DFT results

According to rVV10, YScIn2N4 (P4/mmm, #123) has a cell volume V of 107.6 Å³, a number of atoms in the cell of 8 and a volume per atom of 13.44 Å³. At the GFN1-xTB (tight binding) level, rhombohedral Bi2Se3 (R-3m, #166) shows a volume of the conventional unit cell (hexagonal axes, 15 atoms) of 385.2 Å³. At the r2SCANh level, Ca16La7Sb8AsO48 (P1, #1) shows a unit cell volume (Z = 1) of 1110 Å³ and a volume per atom of 13.88 Å³. According to PBE, NiFe (Pm-3m, #221) has a unit cell volume of 23.17 Å³, a number of formula units Z of 1 and a volume per atom of 11.59 Å³. According to r2SCAN, Na3ScO3 (P63/mcm, #193) has a cell volume of 203.0 Å³, a number of formula units Z of 2 and a volume per atom of 14.50 Å³. At the rev-vdW-DF2 level, AgBiNCl (R3m, #160) shows a unit-cell volume (hexagonal axes) of 234.4 Å³ and a number of atoms in the cell of 12. At the PBE level, Rh2NiPtPb8 (P422, #89) shows a conventional cell volume of 277.5 Å³ and a number of formula units Z of 1. According to r2SCAN+rVV10, Sc2S5 (P-1, #2) has a volume of the conventional unit cell (Z = 8) of 1364 Å³ and a volume per atom of 24.35 Å³. According to PBE, TiSi2O6 (C2, #5) has a cell volume (18 atoms) of 276.8 Å³. According to PET-MAD-S 1.6 (machine-learned potential), TlPF6 (R-3, #148) has a unit-cell volume (hexagonal axes, Z = 3) of 344.7 Å³. According to r2SCAN, FeCu2 (Fm-3m) has a unit cell volume (12 atoms) of 171.8 Å³ and a volume per atom of 14.32 Å³. At the HSE06 level, Ruddlesden-Popper Ba2ZrO4 (I4/mmm, #139) shows a cell volume (14 atoms) of 235.2 Å³. According to HSE06, BaCaZn2In2 (P-3m1, #164) has a volume of the unit cell of 166.8 Å³ and a number of formula units Z of 1. According to PBEsol, Mg2CuN2 (C2/m, #12) has a volume of the conventional unit cell of 248.7 Å³ and a number of atoms in the cell of 20. At the r2SCAN+rVV10 level, CdZnTe2 (P-4m2, #115) shows a volume of the unit cell of 124.9 Å³ and a number of formula units Z of 1. According to HSE06, kesterite Cu2ZnSiS4 (I-4, #82) has a unit cell volume of 293.3 Å³, a number of formula units Z of 2 and a volume per atom of 18.33 Å³. At the MACE-MPA-0 (machine-learned potential) level, BaAu2O2 (I41/amd) shows a volume of the unit cell of 386.4 Å³ and a number of atoms in the cell of 20. At the HSE06 level, La4PdO7 (C2/m, #12) shows a cell volume (Z = 2) of 368.8 Å³. According to PBEsol, CuZnCr4O8 (I-4m2, #119) has a cell volume of 279.7 Å³, a number of atoms in the cell of 28 and a volume per atom of 9.988 Å³. At the LDA level, NbRh2 (P63/mmc, #194) shows a volume of the conventional unit cell of 87.71 Å³ and a number of formula units Z of 2. At the r2SCAN+rVV10 level, InTaS2 (P63/mmc, #194) shows a volume of the unit cell (8 atoms) of 164.6 Å³. According to MACE-MPA-0 (machine-learned potential), NbNiB (P-62m, #189) has a unit cell volume (Z = 3) of 99.81 Å³ and a volume per atom of 11.09 Å³. According to r2SCAN+rVV10, Sr3La5In8 (Pm-3m, #221) has a unit-cell volume of 498.9 Å³, a number of formula units Z of 1 and a volume per atom of 31.18 Å³. At the r2SCANh level, SrSnO3 (Imma, #74) shows a unit cell volume (20 atoms) of 262.8 Å³. According to r2SCAN+rVV10, SiTe2 (Ibam) has a volume of the unit cell (Z = 4) of 416.3 Å³. At the r2SCAN level, Ti2W2B4C3 (R-3m, #166) shows a cell volume V (hexagonal axes, 33 atoms) of 306.6 Å³ and a volume per atom of 9.290 Å³. According to PBE, Os (P63/mmc, #194) has a volume of the unit cell of 28.69 Å³ and a number of atoms in the cell of 2. According to r2SCAN, Cs8NaLi3Ge12As4 (R3, #146) has a cell volume V (hexagonal axes) of 2736 Å³, a number of formula units Z of 3 and a volume per atom of 32.57 Å³. According to r2SCAN+rVV10, BaBi3 (Pm-3m, #221) has a cell volume (4 atoms) of 133.3 Å³. According to r2SCAN, Hf3Zn3C (Fd-3m, #227) has a unit cell volume of 1744 Å³ and a number of formula units Z of 16. At the AM05 level, zinc blende HgSe shows a conventional cell volume (Z = 4) of 233.4 Å³. At the r2SCANh level, CuMg23W7ReO48 (P1, #1) shows a cell volume of 810.4 Å³ and a number of atoms in the cell of 80.